DFT results

tetragonal YCoRh2C (space group P4/mmm, tetragonal) by DFT-r2SCAN => CIELAB lightness L* 76, redness (a*) -1, colour coordinate b* 1, metric chroma C*ab 2
cubic Ba3Rh4In4 (space group I-43m, cubic) by DFT-r2SCAN => CIELAB lightness L* 73, redness (a*) 0.00, colour coordinate b* -4, metric chroma C*ab 4
tetragonal Ti2SiSb3 (space group P-4m2, tetragonal) by DFT-r2SCAN => CIELAB lightness L* 80, redness (a*) 1, colour coordinate b* 3, metric chroma C*ab 3
tetragonal Ti5Mn4Ga (space group P4/mmm, tetragonal) by DFT-r2SCAN => CIELAB lightness L* 78, redness (a*) 0.00, colour coordinate b* 1, metric chroma C*ab 1
YRh5Sb2 (space group Immm) by DFT-r2SCAN => CIELAB lightness L* 83, redness (a*) -4, colour coordinate b* 9, metric chroma C*ab 9
Sr3Ga2Ge2 (space group Immm) by DFT-r2SCAN => CIELAB lightness L* 72, redness (a*) -1, colour coordinate b* -5, metric chroma C*ab 5
LaRh2Al2 (space group I4/mmm) by DFT-r2SCAN => CIELAB lightness L* 79, redness (a*) 0.00, colour coordinate b* -2, metric chroma C*ab 2
tetragonal TiNb4Tc5 (space group P4/mmm, tetragonal) by DFT-r2SCAN => CIELAB lightness L* 83, redness (a*) 3, colour coordinate b* 4, metric chroma C*ab 5
monoclinic Hf4Zr3N8 (space group C2/m, monoclinic) by DFT-r2SCAN => CIELAB lightness L* 69, redness (a*) 22, colour coordinate b* 46, metric chroma C*ab 51
orthorhombic ZrPdSb (space group Pnma, orthorhombic) by DFT-r2SCAN => CIELAB lightness L* 74, redness (a*) 1, colour coordinate b* 0.00, metric chroma C*ab 1
tetragonal La6YAl (space group P4/mmm, tetragonal) by DFT-r2SCAN => CIELAB lightness L* 87, redness (a*) -1, colour coordinate b* 1, metric chroma C*ab 2
orthorhombic Sc5HfAl6 (space group Immm, orthorhombic) by DFT-r2SCAN => CIELAB lightness L* 82, redness (a*) -1, colour coordinate b* 3, metric chroma C*ab 4
AuBi2 (space group P-3m1) by r2SCAN+rVV10 => CIELAB lightness L* 93, redness (a*) -2, colour coordinate b* 0.00, metric chroma C*ab 2
Mg4IrAu2 (space group R-3m) by DFT-r2SCAN => CIELAB lightness L* 82, redness (a*) -3, colour coordinate b* -4, metric chroma C*ab 5
Sc4Rh2Zn (space group R-3m) by DFT-r2SCAN => CIELAB lightness L* 71, redness (a*) 7, colour coordinate b* 3, metric chroma C*ab 8
Ir3Zn (space group C2/m) by DFT-r2SCAN => CIELAB lightness L* 86, redness (a*) -1, colour coordinate b* 5, metric chroma C*ab 5
Ti2Pd2Pt (space group Cmcm) by DFT-r2SCAN => CIELAB lightness L* 76, redness (a*) -2, colour coordinate b* -1, metric chroma C*ab 2
orthorhombic LaCoIn2 (space group Cmcm, orthorhombic) by DFT-r2SCAN => CIELAB lightness L* 77, redness (a*) -1, colour coordinate b* 1, metric chroma C*ab 1
trigonal Y3BiSb2 (space group P-3m1, trigonal) by r2SCAN+rVV10 => CIELAB lightness L* 70, redness (a*) 0.00, colour coordinate b* 1, metric chroma C*ab 1
Mg4IrPtGe2 (space group P-6m2) by DFT-r2SCAN => CIELAB lightness L* 75, redness (a*) 1, colour coordinate b* 2, metric chroma C*ab 3
orthorhombic ScZn2Al (space group Ama2, orthorhombic) by DFT-r2SCAN => CIELAB lightness L* 81, redness (a*) 0.00, colour coordinate b* 2, metric chroma C*ab 2
orthorhombic MgPdAl2 (space group Cmcm, orthorhombic) by DFT-r2SCAN => CIELAB lightness L* 80, redness (a*) 5, colour coordinate b* 4, metric chroma C*ab 6
monoclinic Mg5Bi2 (space group C2/c, monoclinic) by r2SCAN+rVV10 => CIELAB lightness L* 84, redness (a*) 2, colour coordinate b* -2, metric chroma C*ab 3
hexagonal CaLaIn (space group P6_3/mmc, hexagonal) by DFT-r2SCAN => CIELAB lightness L* 80, redness (a*) -2, colour coordinate b* 4, metric chroma C*ab 5